HfNbC$_2$ (space group #166) (on the lattice of HfZrC2) was studied in r2SCAN meta-GGA, where its in-plane ρλ product equals 11.38 10⁻¹⁶ Ω m² and its ρ$_0$ × λ (∥ c) equals 10.38 10⁻¹⁶ Ω m².

Ti$_2$Ag (space group #139) (+3% biaxial strain in the (001) plane, other dimensions held) was studied in r2SCAN meta-GGA, where its in-plane ρλ product equals 19.46 10⁻¹⁶ Ω m², its ρ$_0$ × λ (∥ c) equals 12.61 10⁻¹⁶ Ω m², its energy relative to the unstrained structure equals 22.35 meV per atom and its average in-plane stress (tensile positive) equals 6.673 GPa.

Os (space group P63/mmc) (at 6 GPa) was studied in GGA-PBEsol, where its in-plane ρλ product equals 6.309 10⁻¹⁶ Ω m² and its ρ$_0$ × λ (∥ c) equals 4.276 10⁻¹⁶ Ω m².

Within GGA-PBEsol, kotulskite (PdTe) (space group P63/mmc) (-3.6% uniaxial strain along [0001], other dimensions held) is found to have an in-plane ρλ product of 10.86 10⁻¹⁶ Ω m², a ρ$_0$ × λ (∥ c) of 6.669 10⁻¹⁶ Ω m², an energy relative to the unstrained structure of 16.20 meV per atom and a uniaxial stress (tension positive) of -7.202 GPa.